crystal; space group; functional; result
Sc2ZrN2; R-3m; r2SCAN meta-GGA; "E_above_hull 65 meV atom⁻¹; cohesive energy 6.35 eV atom⁻¹; D(E_F) 0.23 per eV per atom; Sommerfeld parameter γ from the bare DOS at E_F 2.75 mJ/(mol K²); ρ_calc 4.80 g cm⁻³"
Sr3PdBi3; C2/m; r2SCAN+rVV10; "E_above_hull 60 meV atom⁻¹; cohesive energy 3.44 eV atom⁻¹; D(E_F) 0.43 per eV per atom; Sommerfeld parameter γ from the bare DOS at E_F 7.00 mJ/(mol K²); ρ_calc 7.38 g cm⁻³; ΔH_f (incl. SOC) -0.871 eV atom⁻¹"
Ti6WSn; Amm2; r2SCAN meta-GGA; "E_above_hull 66 meV atom⁻¹; cohesive energy 5.04 eV atom⁻¹; D(E_F) 0.88 per eV per atom; Sommerfeld parameter γ from the bare DOS at E_F 16.64 mJ/(mol K²); ρ_calc 7.07 g cm⁻³; ΔH_f (incl. SOC) -0.113 eV atom⁻¹"
NiRh3Pt; C2/m; r2SCAN meta-GGA; "E_above_hull 41 meV atom⁻¹; cohesive energy 5.34 eV atom⁻¹; D(E_F) 1.32 per eV per atom; Sommerfeld parameter γ from the bare DOS at E_F 15.55 mJ/(mol K²); ρ_calc 13.79 g cm⁻³; ΔH_f (incl. SOC) -0.013 eV atom⁻¹"